Calculated properties

When Be2Si2NAs3 (C2) is calculated with DFT-r2SCAN, the conventional cell volume is 250.0 Å³ and the number of atoms in the cell is 16.

When monoclinic Y6ZnSiN8 (Pm) is calculated with WC, the cell volume V (16 atoms) is 249.8 Å³.

We ran DFT-r2SCAN on rhombohedral Zr26Pd27Sn25 intermetallic (R3) and found that its volume of the unit cell (hexagonal axes) is 5003 Å³, its number of atoms in the cell is 234 and its volume per atom is 21.38 Å³.

We ran DFT-PBE on LaAgTa2O7 (I-4m2) and found that its cell volume V (Z = 2) is 333.4 Å³.

When trigonal manganese cobalt silicide Mn2Co3Si (P-3m1) is calculated with DFT-r2SCAN, the volume of the conventional unit cell (6 atoms) is 66.42 Å³.

We ran DFT-r2SCAN on orthorhombic Ti2HfSiO8 (Cmm2) and found that its unit cell volume (Z = 2) is 245.9 Å³.

We ran DFT (LDA) on tetragonal chromium hafnium fluoride CrHfF6 (I4/mmm) and found that its cell volume V (Z = 2) is 261.0 Å³ and its volume per atom is 16.31 Å³.

We ran B3LYP on orthorhombic Li2GeSe3 (Imm2) and found that its cell volume (12 atoms) is 295.1 Å³.

When monoclinic yttrium scandium nitride YSc4N5 (C2/m) is calculated with DFT-PBEsol, the conventional cell volume is 235.7 Å³, the number of atoms in the cell is 20 and the volume per atom is 11.78 Å³.

We ran HSE12s on Pb2Ge3C (Cm) and found that its cell volume V is 283.5 Å³ and its number of formula units Z is 2.

When HfZrTi2O8 (I-4m2) is calculated with SevenNet-0 (machine-learned potential), the unit cell volume is 301.6 Å³, the number of formula units Z is 2 and the volume per atom is 12.57 Å³.

When MoAu3 (I4/mmm) is calculated with DFT-PBEsol, the cell volume V (8 atoms) is 133.7 Å³.